First-principles data

## BiZn2VO6 (space group Pnma)
r2SCAN+rVV10 results
largest longitudinal-mode acousto-optic figure of merit: 11.26 10⁻¹⁵ s³/kg
maximum Brillouin figure of merit n⁷p²/(ρv): 452 10⁻⁹ m² s/kg
pressure derivative of the average refractive index (dn/dP): 7.54 10⁻³ per GPa
largest stress-optical coefficient: 8.90 per TPa

## ZnCN2 (space group I-42d)
r2SCAN+rVV10 results
largest longitudinal-mode acousto-optic figure of merit: 3.43 10⁻¹⁵ s³/kg
maximum Brillouin figure of merit n⁷p²/(ρv): 174 10⁻⁹ m² s/kg
pressure derivative of the average refractive index (dn/dP): 8.89 10⁻³ per GPa
largest stress-optical coefficient: 17.2 per TPa